Computed values

formula & symmetry & theory & remark & total magnetic moment [μB per formula unit] \\
\hline
Cs$_{2}$NiTeS$_{2}$ & P2$_{1}$/m, No. 11 & r2SCAN+rVV10 & - & 0.00 \\
KNaS2O7 & P-1 & DFT-r2SCAN & - & 0.00 \\
titanium iron nickel arsenide Ti$_{2}$FeNiAs$_{2}$ & I-42d, No. 122 & DFT-r2SCAN & - & 0.00 \\
Co-Ni-Pd compound Co$_{6}$NiPd & Pmm2, No. 25 & DFT-PBEsol & another spin order may be lower & 10.73 \\
Ir-Ni compound Ir$_{4}$Ni$_{5}$ & I4/mmm, No. 139 & DFT-PBEsol & - & 0.63 \\
lithium calcium nickel nitride Li$_{3}$Ca$_{2}$Ni$_{3}$N$_{3}$ & P-62m, No. 189 & DFT-r2SCAN & the magnetic order is undecided & 1.56 \\
Sr-Tl-Al compound SrTl$_{2}$Al$_{2}$ & I4/mmm, No. 139 & r2SCAN+rVV10 & - & 0.00 \\
La-Au-Sn compound LaAuSn & F-43m, No. 216 & DFT-r2SCAN & - & 0.00 \\
rubidium potassium manganese fluoride Rb$_{3}$KMn$_{2}$F$_{12}$ & P-4m2, No. 115 & DFT-r2SCAN & another spin order may be lower & 5.99 \\
Mn-Fe-Pt-Ni compound MnFePtNi & Pmm2, No. 25 & RPBE & doubtful & 0.00 \\
potassium neptunium selenide KNp$_{2}$Se$_{6}$ & Immm, No. 71 & DFT-HSE06 & another spin order may be lower & 6.00 \\
CuFeS2 & I-42d & MS2 & in its own antiferromagnetic order & 0.00 \\
Er-Rh-Be compound ErRhBe & Pnma, No. 62 & DFT-PBE & 4f moments left out & 0.00 \\
Nb-Fe-Ir compound Nb$_{2}$FeIr$_{3}$ & Cmmm, No. 65 & AM05 & another spin order may be lower & 0.74 \\
Eu2Br5 & P21/m & r2SCAN+rVV10 & - & 13.00 \\
Na-Pb compound Na$_{2}$Pb$_{3}$ & P4$_{1}$32, No. 213 & DFT-r2SCAN & - & 0.00 \\
Ti-Ru-Cu compound Ti$_{4}$Ru$_{3}$Cu$_{3}$ & P4/mmm, No. 123 & DFT-r2SCAN & - & 0.00 \\
rubidium lead telluride Rb$_{2}$PbTe$_{2}$ & Pnma, No. 62 & r2SCAN+rVV10 & - & 0.00 \\
hexagonal KLiSO$_{4}$ & - & DFT-PBE & - & 0.00 \\
cesium zinc arsenide CsZnAs & P6$_{3}$/mmc, No. 194 & DFT-PBE & - & 0.00 \\
K3TaNb2B6O18 & Pc & DFT-r2SCAN & - & 0.00 \\
chromium niobium oxide CrNbO$_{4}$ & I-4m2, No. 119 & DFT (LDA) & - & 2.93 \\
Ru-Rh-In compound RuRhIn$_{2}$ & Fm-3m, No. 225 & r2SCAN+rVV10 & - & 0.00 \\
strontium vanadium oxide SrV$_{4}$O$_{10}$ & P-1, No. 2 & DFT-HSE06 & the magnetic order is undecided & 2.00 \\